Simulation summary

According to r²SCAN, In3Rh2 (P-3m1) has a formation energy per atom of -0.46 eV/atom.
According to r²SCAN, an Y5Si3 contact on silicon(100), with Au segregation has a specific interface energy γi of 0.03 J m⁻².
At the r2SCAN+rVV10 level, InTe5 (Cm) shows a bulk modulus B0 of 42 GPa.
According to r2SCAN+U, MoNbMnO6 (P4_2nm) (remark: without LO-TO splitting) has an ω_max(Γ) of 826 cm-1.
According to MACE-MPA-0 (machine-learned potential), Mg3La3Sc3CdIn2 (Imm2) has an isotropic aggregate VS of 2.125 km/s and a Debye temperature from elastic constants of 236.5 K.
At the r²SCAN level, PdV3N (Cmcm) shows a principal EFG component Vzz at the N site of 0.89 ×10²¹ V/m², a η of the EFG at N of 0.23, an unsigned quadrupole coupling constant (QCC) of N of 0.441 MHz and a highest NQR transition frequency for N of 0.356 MHz.
According to r2SCAN+rVV10 with HSE06 band edges, the dicalcium germanide (100)/osmium diantimonide (110) interface has a valence-band offset (Ca2Ge minus OsSb2) of 0.606 eV and a conduction-band offset (Ca2Ge minus OsSb2) of 0.415 eV.
At the r²SCAN level, ordered Pd3In0.75Al0.25 (P4/mmm) shows a mean ε2 over 800–2500 nm (interband only, no Drude term) of 25.